First-principles data

DFT-PBEsol run on tetragonal ScAgSe2 (space group No. 113) finished: unit-cell volume = 167.7 Å³, number of formula units Z = 2
r2SCAN+rVV10 run on rhombohedral Mg2P2Se6 (space group No. 148) finished: unit-cell volume (hexagonal axes, Z = 3) = 716.4 Å³
r2SCAN+rVV10 run on tetragonal Ca4BiSbO (space group No. 107) finished: unit-cell volume = 360.1 Å³, number of atoms in the cell = 14
PET-MAD-S 1.6 (machine-learned potential) run on monoclinic WGeAs (space group No. 12) finished: unit-cell volume = 202.8 Å³, number of formula units Z = 4
DFT (LDA) run on tetragonal Co3Pt2Ni3 (space group No. 99) finished: unit-cell volume = 90.68 Å³, number of atoms in the cell = 8, volume per atom = 11.33 Å³
r2SCAN+rVV10 run on orthorhombic Sb2Te3 (space group No. 62) finished: unit-cell volume (20 atoms) = 673.6 Å³
MS0 run on rhombohedral PbRhCl6 (space group No. 166) finished: unit-cell volume (hexagonal axes, 24 atoms) = 779.8 Å³
DFT-r2SCAN run on trigonal CsAl(SO4)2 (space group No. 164) finished: unit-cell volume (Z = 1) = 185.5 Å³
DFT-PBEsol run on orthorhombic Zn4S3Se (space group No. 65) finished: unit-cell volume = 263.6 Å³, number of formula units Z = 2
DFT-PBEsol run on TaIrCo2 (space group P4/mmm) finished: unit-cell volume (Z = 1) = 50.76 Å³
GFN1-xTB (tight binding) run on monoclinic Ga6N5P (space group No. 8) finished: unit-cell volume (24 atoms) = 349.6 Å³
DFT-PBEsol run on Ni3Pb2S2 (space group R-3m) finished: unit-cell volume (hexagonal axes, 21 atoms) = 361.2 Å³
DFT-r2SCAN run on tetragonal PbO2 (space group No. 129) finished: unit-cell volume = 108.1 Å³, number of atoms in the cell = 6
AM05 run on HfTiGe2C4 (space group P3m1) finished: unit-cell volume = 106.1 Å³, number of formula units Z = 1
DFT (LDA) run on orthorhombic Ga6PAs5 (space group No. 21) finished: unit-cell volume = 522.4 Å³, number of atoms in the cell = 24, volume per atom = 21.77 Å³
PET-OMat-S (machine-learned potential) run on monoclinic PdPtIn3 (space group No. 10) finished: unit-cell volume (10 atoms) = 208.3 Å³